Calculated properties

K<sub>3</sub>O<sub>4</sub>Pt<sub>2</sub> (Cmcm, No. 63); DFT-r2SCAN; rms displacement along one axis at 0 K (K) 0.060 Å; rms displacement along one axis at 0 K (Pt) 0.032 Å; rms displacement along one axis at 0 K (O) 0.061 Å
O<sub>6</sub>TeW (R-3, No. 148); DFT-r2SCAN; rms displacement along one axis at 0 K (W) 0.025 Å; rms displacement along one axis at 0 K (Te) 0.027 Å; rms displacement along one axis at 0 K (O) 0.055 Å
Ag<sub>5</sub>Ba<sub>2</sub>LaS<sub>6</sub> (C2/m, No. 12); DFT-r2SCAN; rms displacement along one axis at 0 K (Ag) 0.050 Å; rms displacement along one axis at 0 K (Ba) 0.041 Å; rms displacement along one axis at 0 K (La) 0.036 Å; rms displacement along one axis at 0 K (S) 0.054 Å
Pd<sub>3</sub>Ti<sub>2</sub> (Cmcm, No. 63); DFT-r2SCAN; rms displacement along one axis at 0 K (Ti) 0.044 Å; rms displacement along one axis at 0 K (Pd) 0.039 Å
GaRhS<sub>3</sub> (Pnma, No. 62); DFT-r2SCAN; rms displacement along one axis at 0 K (Ga) 0.043 Å; rms displacement along one axis at 0 K (Rh) 0.033 Å; rms displacement along one axis at 0 K (S) 0.048 Å
In<sub>5</sub>IrLa (P4/mmm, No. 123); DFT-r2SCAN; rms displacement along one axis at 0 K (La) 0.034 Å; rms displacement along one axis at 0 K (Ir) 0.032 Å; rms displacement along one axis at 0 K (In) 0.041 Å
AgLaOTe (P4/nmm, No. 129); DFT-r2SCAN; rms displacement along one axis at 0 K (Ag) 0.050 Å; rms displacement along one axis at 0 K (La) 0.034 Å; rms displacement along one axis at 0 K (O) 0.059 Å; rms displacement along one axis at 0 K (Te) 0.039 Å
VSe (P63/mmc); DFT-r2SCAN; rms displacement along one axis at 0 K (V) 0.045 Å; rms displacement along one axis at 0 K (Se) 0.039 Å